First-principles data

ZnInAlO₄ in Cmcm, #63, Mg(In) center by hybrid DFT (HSE06) (remark: further charges may be stable) => transition level ε(0/-) measured from the VBM 0.68 eV, transition level ε(0/-) measured down from the CBM 2.65 eV
calcite-type VBO3 in R-3c, neutral O vacancy, O-rich by r2SCAN+U => change in total magnetic moment 0.0 μ_B
Ta₂PtPd in Cmmm, #65, +1.5% (001) biaxial strain by hybrid DFT (HSE06) => computed band gap 0.0 eV
Ba₂TiO₄ (001) (P2₁/c) on a Sm₂O₂S (011̄1) (P3̄m1) substrate by r2SCAN+rVV10 with HSE06 band edges (remark: 4f levels left out) => valence band offset of Ba₂TiO₄ with respect to Sm₂O₂S -1.03 eV, conduction band offset of Ba₂TiO₄ with respect to Sm₂O₂S 0.801 eV
Y₂IrAg in P4/mmm, #123 by DFT (r2SCAN) => number of electrons in occupied 4d states per Y atom 2.1, band center ε_4d − EF of occupied Y states -2.50 eV, number of electrons in occupied 5d states per Ir atom 8.1, band center ε_5d − EF of occupied Ir states -2.62 eV, number of electrons in occupied 4d states per Ag atom 9.7, band center ε_4d − EF of occupied Ag states -5.27 eV
Y₃AsS₂ (101̄0) in P3̄m1, #164, t_film = 3.4 Å by DFT (LDA) (remark: doubtful) => vacuum work function 4.5 eV
BaZr(PO₄)₂ in P3̄m1, #164, V(O) center by DD-RSH-CAM (remark: further charges may be stable; The perfect crystal gains by a distortion that a defect or a carrier set off in another calculation, so it is probably unstable at 0 K, and these numbers are for the undistorted form) => transition level ε(2+/+) measured from the VBM 3.85 eV, transition level ε(2+/+) measured down from the CBM 4.26 eV, transition level ε(+/0) measured from the VBM 4.45 eV, transition level ε(+/0) measured down from the CBM 3.67 eV
YZnAsO in P4/nmm, O vacancy, in the growth that favours it most by r2SCAN with HSE06 band edges (remark: further charges may be stable) => formation energy for EF in the middle of the band gap 1.92 eV
PtAgAu₂Sn₆ in P2₁/c, #14 by DFT (r2SCAN) => number of electrons in occupied 5s states per Sn atom 1.6, band center ε_5s − EF of occupied Sn states -7.07 eV, number of electrons in occupied 5p states per Sn atom 2.5, band center ε_5p − EF of occupied Sn states -3.28 eV
Y₂MgZn₂ in Cmmm, #65 by DFT (r2SCAN) => volume per atom 23 Å3/atom
Na₃AlB₄O₉ in P2₁/m, #11 by DFT (r2SCAN) => electron effective mass m* 0.58 m₀
AgVF5 in C2/c by hybrid DFT (HSE06) => high-frequency dielectric constant ε∞ 2.63, refraction index 1.62, Δn 0.120, below-gap reflectance 0.056, electronic part of the polarisability (αel) 8.63 Å³ per formula unit
Sb₄Te₃Se₃ in Cm, #8 by r2SCAN+rVV10 => bulk modulus divided by modulus of rigidity 1.58, compressional wave velocity 3.10 km s⁻¹, transverse sound velocity 1.82 km s⁻¹, average speed of sound 2.01 km s⁻¹, T_Debye 193 K, minimum lattice thermal conductivity 0.39 W/(m K)
Ca₈PdAu₂ in C2/m, #12 by DFT (r2SCAN) => absorption cross section per particle volume (C_abs/V) for a small sphere immersed in water, 400 to 700 nm 63 μm²/μm³, absorption cross section per particle volume (C_abs/V) for a small sphere immersed in water, 700 to 1350 nm 6.1 μm²/μm³
Pd₆Pt₃Al in P2₁/m, #11 by DFT (r2SCAN) => Fermi-level DOS including spin-orbit effects 1.00 per eV per atom
In₃AlP₂As₂ in C2, #5 by HSEsol+SOC => computed band gap 1.5 eV